DFT results

## SrHgAsH (P3m1)
LDA results
volume of the conventional unit cell: 79.80 Å³
number of atoms in the cell: 4

## Si6TaTiW (P2)
GGA-PBEsol results
volume of the conventional unit cell (9 atoms): 124.1 Å³
volume per atom: 13.79 Å³

## Cu3MnO4 (P-43m)
r2SCAN+U results
volume of the conventional unit cell: 92.56 Å³
number of atoms in the cell: 8

## Al2O15Re2V2 (R-3)
r²SCAN results
volume of the conventional unit cell (hexagonal axes): 980.3 Å³
number of atoms in the cell: 63

## rock-salt CHf (Fm-3m)
optB88-vdW results
volume of the conventional unit cell (8 atoms): 100.4 Å³
volume per atom: 12.55 Å³

## Cu2FeNi (P4mm)
EAM (force field) results
volume of the conventional unit cell (Z = 1): 46.55 Å³

## CoSi2 (I4/mcm)
GGA-PBEsol results
volume of the conventional unit cell: 141.9 Å³
number of formula units Z: 4

## Mo3CrC4 (P-6m2)
r²SCAN results
volume of the conventional unit cell (8 atoms): 78.72 Å³

## Sc2GeC (R3m)
r2SCAN+SOC results
volume of the conventional unit cell (hexagonal axes, Z = 3): 199.7 Å³

## Zn2MnCr3O8 (C2)
r²SCAN results
volume of the conventional unit cell (Z = 4): 579.6 Å³

## AgGaMg2S4 (I-42m)
HSE06 results
volume of the conventional unit cell: 354.4 Å³
number of atoms in the cell: 16
volume per atom: 22.15 Å³

## C3Hg4Ti4 (P-3m1)
r²SCAN results
volume of the conventional unit cell: 166.5 Å³
number of atoms in the cell: 11